When stannite-type copper cadmium tin sulfide is calculated with PET-OMat-S (machine-learned potential), the unit cell volume is 347.4 Å³ and the number of atoms in the cell is 16.
We ran r2SCAN+rVV10 on BeICl [I41/acd] and found that its unit cell volume is 2580 Å³, its number of formula units Z is 32 and its volume per atom is 26.88 Å³.
When MgZrNi2 [P4/mmm] is calculated with HSE06, the unit cell volume is 62.34 Å³ and the number of atoms in the cell is 4.
We ran r2SCAN on Cd2TcO4 [Pbam, No. 55] and found that its unit cell volume (14 atoms) is 172.5 Å³ and its volume per atom is 12.32 Å³.
When MnCo4Ni3 [P-4m2, No. 115] is calculated with PBEsol, the unit cell volume is 84.98 Å³ and the number of atoms in the cell is 8.
When K2ThCl6 [C2/c, No. 15] is calculated with r2SCAN+rVV10, the unit cell volume (36 atoms) is 977.0 Å³.
We ran r2SCAN on Cu2ZnGeTe4 [C2] and found that its unit cell volume (Z = 2) is 433.0 Å³.
We ran r2SCAN on UVB4 [Pbam, No. 55] and found that its unit cell volume is 241.4 Å³ and its number of formula units Z is 4.
We ran r2SCAN+rVV10 on LiTaWO6 [R3, No. 146] and found that its unit cell volume (hexagonal axes) is 308.6 Å³, its number of formula units Z is 3 and its volume per atom is 11.43 Å³.
When Y2SnC [P63/mmc, No. 194] is calculated with PET-OMat-S (machine-learned potential), the unit cell volume (8 atoms) is 180.7 Å³.
We ran PBEsol+D3(BJ) on In2AlSbAs2 [Imm2] and found that its unit cell volume (Z = 2) is 336.4 Å³.
We ran AM05 on Hf2Si [I4/mcm] and found that its unit cell volume (Z = 4) is 217.2 Å³.
When ScMn2B2 [I4/mmm] is calculated with r2SCAN, the unit cell volume (10 atoms) is 110.2 Å³.
When SrIrO3 [Cmcm] is calculated with PBE, the unit cell volume (Z = 4) is 252.1 Å³.
We ran r2SCAN on Pt3Ga2 [P-3m1, No. 164] and found that its unit cell volume is 84.02 Å³ and its number of atoms in the cell is 5.
We ran MACE-MPA-0 (machine-learned potential) on BaYZn2Ge2 [P-3m1, No. 164] and found that its unit cell volume (Z = 1) is 142.9 Å³.